DFT results

SrCaZn2Si2 in #164 by r²SCAN -> unit cell volume 134.3 Å³, number of formula units Z 1
Zr4CBi4 in #139 by PBEsol -> unit-cell volume (Z = 2) 566.6 Å³
KIr2In9 in #191 by r²SCAN -> cell volume (Z = 1) 297.4 Å³
Zr2NiAl3 in #194 by r²SCAN -> unit cell volume (12 atoms) 198.6 Å³
TiW3 in #225 by PBEsol -> volume of the unit cell 248.4 Å³, number of atoms in the cell 16
CoCuAl2 in #160 by EAM (force field) (remark: doubtful: it relaxed to a cell whose proportions differ from the given one's by over 8%) -> unit cell volume (hexagonal axes, 12 atoms) 168.1 Å³, volume per atom 14.01 Å³
SrAuSbSe3 in #11 by r²SCAN+rVV10 -> conventional cell volume (12 atoms) 304.7 Å³, volume per atom 25.39 Å³
Ru2Ge in #194 by r²SCAN (remark: doubtful) -> volume of the conventional unit cell 84.18 Å³, number of formula units Z 2
layered perovskite Ca3Ti2O7 by PBEsol -> unit cell volume (48 atoms) 565.0 Å³
zinc-blende WN by PW91 -> conventional cell volume 101.5 Å³, number of formula units Z 4, volume per atom 12.69 Å³
Cs2AuH2I in #123 by r²SCAN+rVV10 -> volume of the unit cell 183.7 Å³, number of atoms in the cell 6
Ba2Bi2O2Te3 in #12 by SevenNet-0 (machine-learned potential) -> unit cell volume 565.5 Å³, number of atoms in the cell 18
LiNbO3-type ZnSnO3 in R3c by r²SCAN+rVV10 -> unit cell volume (hexagonal axes) 335.1 Å³, number of formula units Z 6, volume per atom 11.17 Å³
ZnCd3Ga2N2O4 in P1 by HSE06 -> unit cell volume 165.4 Å³, number of formula units Z 1, volume per atom 13.78 Å³
Ta4ZrN5 in #187 by PET-OMat-S (machine-learned potential) -> volume of the conventional unit cell (10 atoms) 111.9 Å³
alpha-Cs3Sb2Cl9 in P321 by BLYP -> unit-cell volume (14 atoms) 562.9 Å³
Ta3CoNi2C in #227 by PBE -> volume of the conventional unit cell (Z = 16) 1453 Å³
Sc8Si in #139 by PBEsol -> unit cell volume (18 atoms) 390.9 Å³
YCo2Al2 in #139 by MACE-MPA-0 (machine-learned potential) -> conventional cell volume (10 atoms) 161.0 Å³, volume per atom 16.10 Å³
Ba3CaS4 in #221 by PET-OMAD-S (machine-learned potential) -> conventional cell volume 239.5 Å³, number of formula units Z 1
Cd3Sn2TeI4Br4 in #164 by r²SCAN+rVV10 -> unit cell volume 463.8 Å³, number of formula units Z 1, volume per atom 33.13 Å³
ScAg2In in #225 by CHGNet 0.3.0 (machine-learned potential) -> volume of the unit cell 315.1 Å³, number of atoms in the cell 16, volume per atom 19.69 Å³
BeHgCuSe3 in #44 by PBEsol -> unit cell volume (Z = 2) 255.5 Å³
Pb3Se2Te in #10 by PET-OMAD-S (machine-learned potential) -> conventional cell volume (Z = 2) 361.8 Å³
V3Co3Pt2 in #47 by r²SCAN -> conventional cell volume 102.6 Å³, number of atoms in the cell 8
Sr2TiHfO6 in Fm-3m by MACE-MPA-0 (machine-learned potential) -> cell volume 527.7 Å³, number of atoms in the cell 40
Ti3Os4Ge in Im-3m by r²SCAN -> cell volume V (16 atoms) 229.6 Å³, volume per atom 14.35 Å³
Pd3Nb2S8 in #55 by PET-OMat-S (machine-learned potential) -> cell volume V 560.8 Å³, number of atoms in the cell 26
AuSbPBr in #156 by PBE+D3(BJ) -> cell volume V 202.7 Å³, number of formula units Z 2
RbKCaH4 in #107 by HSE06 -> unit cell volume (Z = 2) 287.8 Å³
NaCaFeF6 in P312 by r²SCAN+U -> cell volume V 122.0 Å³, number of atoms in the cell 9
ErZrSbO5 in Pbcn by r²SCAN+rVV10 -> volume of the unit cell (64 atoms) 865.9 Å³